Computed values

K2ZnPo2 (Ibam), neutral Zn vacancy, 30-atom cell
functional: HSE06
calculated gap between filled and empty levels: 1.035 eV

monoclinic Li2ZnSnS4 (Pc, monoclinic)
functional: r²SCAN
isochoric specific heat at 298 K: 0.537 J/(g K)

BaMgAl2Si (Imm2)
functional: r²SCAN
colour CIELAB (L*): 77
colour CIELAB (a*): 2
colour CIELAB (b*): -5
colour CIELAB (C*): 5

hexagonal Ti3AuN2 (P63/mmc, hexagonal)
functional: PBEsol
lowest optical phonon at the zone centre (negative if imaginary): 56.50 cm⁻¹
resistivity from phonons at 300 K (in the basal plane): 38.53 μΩ cm
resistivity from phonons at 300 K (along c): 40.93 μΩ cm
electron-phonon coupling constant λ: 0.617
electrons' mean free path at 300 K: 3.144 nm

cubic IrPt3Si8 (Pm-3m, cubic)
functional: MS-B86bl
density of states within about 0.4 eV of the Fermi level: 0.153 states/eV per atom

tetragonal ordered Cs0.75Rb0.25F (I4/mmm, tetragonal)
functional: r²SCAN
hole mass (in the ab plane): 1.6 m_e
hole mass (along c): 9.4 m_e

monoclinic Rb6AlSb3 (P21/m, monoclinic), calculated at 300 K
functional: r²SCAN+rVV10
lattice thermal conductivity (a): 0.34 W/(m K)
lattice thermal conductivity (b): 0.43 W/(m K)
lattice thermal conductivity (c): 0.36 W/(m K)

monoclinic SrCa2MgF8 (P2/m, monoclinic)
functional: r²SCAN
field gradient Vzz (Sr): 2.11 ×10²¹ V/m²
field gradient's asymmetry (Sr): 0.72
quadrupole coupling size (Sr): 15.6 MHz
highest NQR line (Sr): 2.48 MHz
field gradient Vzz (Ca): 1.36 ×10²¹ V/m²
field gradient's asymmetry (Ca): 0.37

KMg2(HPO4)(PO4)·15H2O (P1)
functional: r²SCAN+rVV10
energy above hull: 24 meV/atom
cohesive energy: 3.95 eV/atom
density: 1.85 g/cm³

orthorhombic SrAg5Sn7 (Imm2, orthorhombic)
functional: r²SCAN
states at the Fermi level per eV per atom of its element (Sr 4d): 0.32
states at the Fermi level per eV per atom of its element (Ag 4d): 0.051
states at the Fermi level per eV per atom of its element (Sn 5s): 0.094
states at the Fermi level per eV per atom of its element (Sn 5p): 0.40

α-PbO2-type manganese(II) fluoride
functional: r²SCAN+U
mean on site force constant (Mn): 164 N/m
mean on site force constant (F): 93 N/m

LaPdMnGe2 (I-4m2), +2% biaxial strain in the (110) plane
functional: HSE06
lowest optical phonon at the zone centre (negative if imaginary): 77.38 cm⁻¹